{"formula": "ZrSiO4", "sg": "I41/amd", "xc": "diffusion Monte Carlo on cohesion (with LDA's fixed nodes, against r2SCAN)", "change in cohesive energy on going from DFT to diffusion QMC [eV per atom]": 0.08}
{"formula": "Sc2Se3", "sg": "Fddd", "xc": "diffusion Monte Carlo on cohesion (with LDA's fixed nodes, against r2SCAN)", "change in cohesive energy on going from DFT to diffusion QMC [eV per atom]": -0.11}
{"formula": "trigonal CaAs₂O₆", "sg": "P3̄1m", "xc": "diffusion Monte Carlo on cohesion (with LDA's fixed nodes, against r2SCAN+rVV10)", "change in cohesive energy on going from DFT to diffusion QMC [eV per atom]": -0.08}
{"formula": "anti-Ruddlesden-Popper Ca₄Sb₂O", "sg": "I4/mmm", "xc": "diffusion Monte Carlo on cohesion (with LDA's fixed nodes, against r2SCAN+rVV10)", "change in cohesive energy on going from DFT to diffusion QMC [eV per atom]": -0.35}
{"formula": "beta-B₂O₃", "xc": "diffusion Monte Carlo on cohesion (with LDA's fixed nodes, against r2SCAN)", "change in cohesive energy on going from DFT to diffusion QMC [eV per atom]": -0.01}
{"formula": "As2Se2S", "sg": "R-3m", "xc": "diffusion Monte Carlo on cohesion (with LDA's fixed nodes, against r2SCAN+rVV10)", "change in cohesive energy on going from DFT to diffusion QMC [eV per atom]": -0.29}